First-principles data

SnTaNbO6 (Cm, monoclinic), holes in the valence band by r²SCAN + spin-orbit coupling → highest power factor over relaxation time (300 K) 14 ×10¹⁰ W/(m K² s), highest power factor over relaxation time (600 K) 26 ×10¹⁰ W/(m K² s), highest power factor over relaxation time (900 K) 34 ×10¹⁰ W/(m K² s)
sylvanite AgAuTe4, CB electrons by r²SCAN + spin-orbit coupling (remark: The undoped crystal's own electrons and holes change the coefficient by 10 μV/K or more up to 10¹⁹ per cm³ at 300 K, up to 10²⁰ at 600 K and up to 10²⁰ at 900 K, and the second set's often at heavier doping and lower temperature too. Those values, of which some even have their sign reversed, hang on the overlap, and on giving electrons and holes the same relaxation time. r2SCAN can close a real gap. HSE06 gives these bands a gap of 0.05 eV) → highest power factor over relaxation time (300 K) 11 ×10¹⁰ W/(m K² s), highest power factor over relaxation time (600 K) 33 ×10¹⁰ W/(m K² s), highest power factor over relaxation time (900 K) 49 ×10¹⁰ W/(m K² s)
SrAl2Si2 (P-3m1, trigonal), CB electrons by r²SCAN + spin-orbit coupling (remark: The undoped crystal's own electrons and holes change the coefficient by 10 μV/K or more up to 10²⁰ per cm³ at 300 K, up to 10²⁰ at 600 K and up to 10²⁰ at 900 K, and the second set's often at heavier doping and lower temperature too. Those values hang on the overlap, and on giving electrons and holes the same relaxation time. r2SCAN can close a real gap. HSE06 gives these bands no gap) → highest power factor over relaxation time (300 K) 8.8 ×10¹⁰ W/(m K² s), highest power factor over relaxation time (600 K) 30 ×10¹⁰ W/(m K² s), highest power factor over relaxation time (900 K) 55 ×10¹⁰ W/(m K² s)
CuPN2 (I-42d, tetragonal), CB electrons by r²SCAN + spin-orbit coupling → highest power factor over relaxation time (with a coefficient of at least 100 microvolt per K, 300 K) 2.8 ×10¹⁰ W/(m K² s), highest power factor over relaxation time (with a coefficient of at least 100 microvolt per K, 600 K) 9.4 ×10¹⁰ W/(m K² s), highest power factor over relaxation time (with a coefficient of at least 100 microvolt per K, 900 K) 22 ×10¹⁰ W/(m K² s)
shirokshinite (KNaMg2Si4O10F2), CB electrons by HSE06 + spin-orbit coupling → highest power factor over relaxation time (300 K) 2.9 ×10¹⁰ W/(m K² s), highest power factor over relaxation time (600 K) 8.1 ×10¹⁰ W/(m K² s), highest power factor over relaxation time (900 K) 14 ×10¹⁰ W/(m K² s)
Ti3GeO8 (C222, orthorhombic), CB electrons by r²SCAN + spin-orbit coupling → highest power factor over relaxation time (300 K) 10 ×10¹⁰ W/(m K² s), highest power factor over relaxation time (600 K) 21 ×10¹⁰ W/(m K² s), highest power factor over relaxation time (900 K) 30 ×10¹⁰ W/(m K² s)
Ca2Si5N8 (Cc, monoclinic), CB electrons by r²SCAN + spin-orbit coupling → highest power factor over relaxation time (300 K) 3.0 ×10¹⁰ W/(m K² s), highest power factor over relaxation time (600 K) 8.0 ×10¹⁰ W/(m K² s), highest power factor over relaxation time (900 K) 13 ×10¹⁰ W/(m K² s)
Rb6AlSb3 (P21/m, monoclinic), holes in the valence band by HSE06 + spin-orbit coupling → highest power factor over relaxation time (300 K) 4.1 ×10¹⁰ W/(m K² s), highest power factor over relaxation time (600 K) 6.4 ×10¹⁰ W/(m K² s), highest power factor over relaxation time (900 K) 6.8 ×10¹⁰ W/(m K² s)
BaCa6O(PO4)4 (R-3m, rhombohedral), holes in the valence band by HSE06 + spin-orbit coupling (remark: The holes are so heavy that they may hop rather than move in bands, which the calculation assumes) → highest power factor over relaxation time (300 K) 8.1 ×10¹⁰ W/(m K² s), highest power factor over relaxation time (600 K) 7.2 ×10¹⁰ W/(m K² s), highest power factor over relaxation time (900 K) 5.8 ×10¹⁰ W/(m K² s)
CsLiN2H4S2O6 (P-1, triclinic), CB electrons by HSE06 + spin-orbit coupling → highest power factor over relaxation time (300 K) 3.0 ×10¹⁰ W/(m K² s), highest power factor over relaxation time (600 K) 8.4 ×10¹⁰ W/(m K² s), highest power factor over relaxation time (900 K) 15 ×10¹⁰ W/(m K² s)
Ba2PdO3 (Immm, orthorhombic), holes in the valence band by HSE06 + spin-orbit coupling → highest power factor over relaxation time (300 K) 8.7 ×10¹⁰ W/(m K² s), highest power factor over relaxation time (600 K) 17 ×10¹⁰ W/(m K² s), highest power factor over relaxation time (900 K) 34 ×10¹⁰ W/(m K² s)
palladium dioxide (Pnnm, orthorhombic), CB electrons by r²SCAN + spin-orbit coupling (remark: The undoped crystal's own electrons and holes change the coefficient by 10 μV/K or more up to 10²⁰ per cm³ at 600 K and up to 10²⁰ at 900 K, and the second set's often at heavier doping and lower temperature too. Those values hang on the gap, and on giving electrons and holes the same relaxation time. r2SCAN usually makes a gap too narrow. HSE06 gives these bands a gap of 1.41 eV) → highest power factor over relaxation time (300 K) 25 ×10¹⁰ W/(m K² s), highest power factor over relaxation time (600 K) 67 ×10¹⁰ W/(m K² s), highest power factor over relaxation time (900 K) 100 ×10¹⁰ W/(m K² s)
BaAgVS4 (P21/m, monoclinic), holes in the valence band by r²SCAN + spin-orbit coupling (remark: The undoped crystal's own electrons and holes change the coefficient by 10 μV/K or more up to 10¹⁸ per cm³ at 900 K, and the second set's often at heavier doping and lower temperature too. Those values hang on the gap, and on giving electrons and holes the same relaxation time. r2SCAN usually makes a gap too narrow) → highest power factor over relaxation time (300 K) 11 ×10¹⁰ W/(m K² s)
lanthanum oxyorthosilicate (C2/c, monoclinic), holes in the valence band by r²SCAN + spin-orbit coupling → highest power factor over relaxation time (300 K) 8.1 ×10¹⁰ W/(m K² s), highest power factor over relaxation time (600 K) 9.7 ×10¹⁰ W/(m K² s), highest power factor over relaxation time (900 K) 8.9 ×10¹⁰ W/(m K² s)
HoRh3C (Pm-3m), electrons by r²SCAN + spin-orbit coupling (remark: The undoped crystal's own electrons and holes change the coefficient by 10 μV/K or more up to 10²¹ per cm³ at 300 K, up to 10²¹ at 600 K and up to 10²¹ at 900 K, and the second set's often at heavier doping and lower temperature too. Those values hang on the overlap, and on giving electrons and holes the same relaxation time. r2SCAN can close a real gap. In the DFT code and without spin-orbit coupling, HSE06 gives these bands no gap) → highest power factor over relaxation time (300 K) 1.3 ×10¹⁰ W/(m K² s), highest power factor over relaxation time (600 K) 4.8 ×10¹⁰ W/(m K² s), highest power factor over relaxation time (900 K) 7.7 ×10¹⁰ W/(m K² s)
TiRuIrGa (F-43m, cubic), CB electrons by HSE06 + spin-orbit coupling → highest power factor over relaxation time (300 K) 47 ×10¹⁰ W/(m K² s), highest power factor over relaxation time (600 K) 87 ×10¹⁰ W/(m K² s), highest power factor over relaxation time (900 K) 110 ×10¹⁰ W/(m K² s)
magnesium hydrogen selenite (P21/c, monoclinic), holes in the valence band by r²SCAN + spin-orbit coupling (remark: The holes are so heavy that they may hop rather than move in bands, which the calculation assumes) → highest power factor over relaxation time (300 K) 10 ×10¹⁰ W/(m K² s), highest power factor over relaxation time (600 K) 9.0 ×10¹⁰ W/(m K² s), highest power factor over relaxation time (900 K) 8.0 ×10¹⁰ W/(m K² s)
SrRh2Ge2 (I4/mmm, tetragonal), CB electrons by r²SCAN + spin-orbit coupling (remark: The undoped crystal's own electrons and holes change the coefficient by 10 μV/K or more up to 10²¹ per cm³ at 300 K, up to 10²¹ at 600 K and up to 10²¹ at 900 K, and the second set's often at heavier doping and lower temperature too. Those values hang on the overlap, and on giving electrons and holes the same relaxation time) → highest power factor over relaxation time (300 K) 0.056 ×10¹⁰ W/(m K² s), highest power factor over relaxation time (600 K) 0.12 ×10¹⁰ W/(m K² s), highest power factor over relaxation time (900 K) 0.095 ×10¹⁰ W/(m K² s)
CuScZrS4 (Imma, orthorhombic), CB electrons by r²SCAN + spin-orbit coupling (remark: The undoped crystal's own electrons and holes change the coefficient by 10 μV/K or more up to 10¹⁸ per cm³ at 300 K, up to 10¹⁹ at 600 K and up to 10²⁰ at 900 K, and the second set's often at heavier doping and lower temperature too. Those values hang on the gap, and on giving electrons and holes the same relaxation time. r2SCAN usually makes a gap too narrow. HSE06 gives these bands a gap of 0.74 eV) → highest power factor over relaxation time (300 K) 3.3 ×10¹⁰ W/(m K² s), highest power factor over relaxation time (600 K) 14 ×10¹⁰ W/(m K² s), highest power factor over relaxation time (900 K) 31 ×10¹⁰ W/(m K² s)
epsilon-indium monoselenide, CB electrons by r²SCAN + spin-orbit coupling → highest power factor over relaxation time (300 K) 1.4 ×10¹⁰ W/(m K² s), highest power factor over relaxation time (600 K) 3.7 ×10¹⁰ W/(m K² s)
In4SeS5 (Pmmn, orthorhombic), CB electrons by HSE06 + spin-orbit coupling → highest power factor over relaxation time (300 K) 1.5 ×10¹⁰ W/(m K² s), highest power factor over relaxation time (600 K) 4.2 ×10¹⁰ W/(m K² s), highest power factor over relaxation time (900 K) 7.4 ×10¹⁰ W/(m K² s)
wurtz-kesterite copper zinc silicon sulfide, holes in the valence band by r²SCAN + spin-orbit coupling → highest power factor over relaxation time (300 K) 11 ×10¹⁰ W/(m K² s), highest power factor over relaxation time (600 K) 25 ×10¹⁰ W/(m K² s), highest power factor over relaxation time (900 K) 34 ×10¹⁰ W/(m K² s)
Ba2AlH7 (C2/c, monoclinic), holes in the valence band by r²SCAN + spin-orbit coupling → highest power factor over relaxation time (300 K) 14 ×10¹⁰ W/(m K² s), highest power factor over relaxation time (600 K) 22 ×10¹⁰ W/(m K² s), highest power factor over relaxation time (900 K) 23 ×10¹⁰ W/(m K² s)
BaAgSeF (P4/nmm, tetragonal), holes in the valence band by r²SCAN + spin-orbit coupling → highest power factor over relaxation time (with a coefficient of at least 100 microvolt per K, 300 K) 5.7 ×10¹⁰ W/(m K² s)
MgHgTe2 (I-42d), holes by HSE06 + spin-orbit coupling → highest power factor over relaxation time (300 K) 6.5 ×10¹⁰ W/(m K² s), highest power factor over relaxation time (600 K) 18 ×10¹⁰ W/(m K² s), highest power factor over relaxation time (900 K) 34 ×10¹⁰ W/(m K² s)
BiGaO2S (P4mm, tetragonal), CB electrons by r²SCAN + spin-orbit coupling → highest power factor over relaxation time (with a coefficient of at least 100 microvolt per K, 300 K) 2.4 ×10¹⁰ W/(m K² s), highest power factor over relaxation time (with a coefficient of at least 100 microvolt per K, 600 K) 6.6 ×10¹⁰ W/(m K² s), highest power factor over relaxation time (with a coefficient of at least 100 microvolt per K, 900 K) 14 ×10¹⁰ W/(m K² s)
KMg(NH)(NH2) (Pnma, orthorhombic), CB electrons by r²SCAN + spin-orbit coupling → highest power factor over relaxation time (300 K) 2.7 ×10¹⁰ W/(m K² s), highest power factor over relaxation time (600 K) 7.3 ×10¹⁰ W/(m K² s), highest power factor over relaxation time (900 K) 13 ×10¹⁰ W/(m K² s)
La3Ge3Cl2 (C2/m, monoclinic), CB electrons by r²SCAN + spin-orbit coupling (remark: The undoped crystal's own electrons and holes change the coefficient by 10 μV/K or more up to 10²¹ per cm³ at 300 K, up to 10²¹ at 600 K and up to 10²¹ at 900 K, and the second set's often at heavier doping and lower temperature too. Those values hang on the overlap, and on giving electrons and holes the same relaxation time. r2SCAN can close a real gap. HSE06 gives these bands no gap) → highest power factor over relaxation time (300 K) 0.65 ×10¹⁰ W/(m K² s), highest power factor over relaxation time (600 K) 2.8 ×10¹⁰ W/(m K² s), highest power factor over relaxation time (900 K) 6.8 ×10¹⁰ W/(m K² s)
YAg3S3 (R-3, rhombohedral), CB electrons by HSE06 + spin-orbit coupling → highest power factor over relaxation time (300 K) 10 ×10¹⁰ W/(m K² s), highest power factor over relaxation time (600 K) 22 ×10¹⁰ W/(m K² s), highest power factor over relaxation time (900 K) 31 ×10¹⁰ W/(m K² s)
bismuth metasilicate (C2/c, monoclinic), CB electrons by HSE06 + spin-orbit coupling → highest power factor over relaxation time (300 K) 6.6 ×10¹⁰ W/(m K² s), highest power factor over relaxation time (600 K) 9.1 ×10¹⁰ W/(m K² s), highest power factor over relaxation time (900 K) 10 ×10¹⁰ W/(m K² s)
La4N2S3 (Pnnm), holes by HSE06 + spin-orbit coupling → highest power factor over relaxation time (300 K) 6.8 ×10¹⁰ W/(m K² s), highest power factor over relaxation time (600 K) 13 ×10¹⁰ W/(m K² s), highest power factor over relaxation time (900 K) 19 ×10¹⁰ W/(m K² s)
kesterite Ag2ZnSiSe4, CB electrons by HSE06 + spin-orbit coupling → highest power factor over relaxation time (300 K) 1.6 ×10¹⁰ W/(m K² s), highest power factor over relaxation time (600 K) 4.2 ×10¹⁰ W/(m K² s), highest power factor over relaxation time (900 K) 7.5 ×10¹⁰ W/(m K² s)